We ran PBEsol+DMFT on Ga1 Ni2 Pd1 (space group P4/mmm, #123) ((110)-plane biaxial strain: +1.6%) and found that its Sommerfeld coefficient is 27.600 mJ/(mol K²).

When Ru2 Se7 Sr3 (space group I4/mmm, #139) is calculated with PBEsol+DMFT, the Sommerfeld coefficient is 26.83 mJ/(mol K²).

When Ni1 Pd1 Zr4 (space group P4/mmm, #123) is calculated with PBEsol+DMFT, the Sommerfeld coefficient is 14.718 mJ/(mol K²).

When Ga5 Ru2 Sr1 (space group Immm, #71) (strained +4.5% in shear between [010] and [100]) is calculated with PBEsol+DMFT, the Sommerfeld coefficient is 10.688 mJ/(mol K²).